HSE06+D3(BJ) run on AlSiS3 (C2/m, #12) finished: B0 = 32 GPa
DFT (r2SCAN) run on Ru4CoNi2 (Fmm2) finished: cell volume per atom = 12.4 A^3/atom
r2SCAN with HSE06 band edges run on hexagonal Ga2S3 (P61), Sn on Ga's site, site 6a at 0.01 0.33 0 (remark: further charges may be stable) finished: ε(1-/1+) − Ev = 1.76 eV, Ec − ε(1-/1+) = 1.17 eV
PBEsol+DMFT run on wolframite-type MoNiO4 (P2/c, #13), +1.6% uniaxial deformation along [010] finished: maximum long-time d-shell magnetic moment in the paramagnetic phase = 1.841 μ_B, max. d-shell μ_inst = 1.890 μ_B
HSE06+SOC run on 2H-MoSe2 (P63/mmc), electrons finished: thermoelectric power at 900 K and a carrier density of 1e+18 cm⁻³ = -746 uV/K, thermoelectric power at 900 K and a carrier density of 1e+19 cm⁻³ = -549 uV/K, thermoelectric power at 900 K and a carrier density of 1e+20 cm⁻³ = -353 uV/K, thermoelectric power at 900 K and a carrier density of 1e+21 cm⁻³ = -170 uV/K
DFT (r2SCAN) run on Al2Se3 (Cc, #9) finished: vibrational frequency with the highest IR intensity = 297 cm^-1, IR intensity of the most intense mode = 475 km/mol, total integrated IR intensity = 1792 km/mol, highest polar longitudinal optical phonon frequency = 440 cm^-1
r2SCAN with HSE06 band edges run on NaLuS2 (R-3m), Gd on Na's site, in the growth that favours it most (remark: further charges may be stable) finished: E_f(q = +2, EF = E_VBM) = -5.17 eV
DFT (r2SCAN) run on CaAsN (P2_1/m, #11) finished: DOS at the Fermi level = 0.020 per eV per atom